First-principles data

C5H11NO2S (C2/c) by r2SCAN+rVV10 → quadrupole coupling size (S) 45.2 MHz, highest NQR line (S) 23.9 MHz
Ba6Bi2AsN (P21/c) by r2SCAN+rVV10 → quadrupole coupling size (As) 16.4 MHz, highest NQR line (As) 8.53 MHz, field gradient Vzz (N) 0.46 ×10²¹ V/m², field gradient's asymmetry (N) 0.50, quadrupole coupling size (N) 0.228 MHz, highest NQR line (N) 0.199 MHz
Rb5LiNiSi2O8 (C2/c) by r2SCAN+U → quadrupole coupling size (Ni) 93.1 MHz, highest NQR line (Ni) 46.5 MHz, field gradient Vzz (Si) 2.62 ×10²¹ V/m², field gradient's asymmetry (Si) 0.28
U3Hf2ZrN6 (C2/m) by r2SCAN meta-GGA → quadrupole coupling size (Zr) 1.12 MHz, highest NQR line (Zr) 0.325 MHz
Ba(NH2)2 (I41/amd) by r2SCAN meta-GGA → quadrupole coupling size (N) 3.84 MHz, highest NQR line (N) 3.63 MHz, field gradient Vzz (H) 3.78 ×10²¹ V/m², field gradient's asymmetry (H) 0.09, quadrupole coupling size (H) 0.261 MHz, highest NQR line (H) 0.202 MHz
Cs4LiPu3O12 (I4/m) by r2SCAN+U → quadrupole coupling size (Li) 0.047 MHz, highest NQR line (Li) 0.023 MHz
Na2LiInSb2 (Ibam) by r2SCAN+rVV10 → quadrupole coupling size (Li) 0.048 MHz, highest NQR line (Li) 0.026 MHz, field gradient Vzz (In) 3.64 ×10²¹ V/m², field gradient's asymmetry (In) 0.07, quadrupole coupling size (In) 68.0 MHz, highest NQR line (In) 11.3 MHz
Sr2MgPt4Sb3 (P-4m2) by r2SCAN meta-GGA → quadrupole coupling size (Mg) 4.05 MHz, highest NQR line (Mg) 1.21 MHz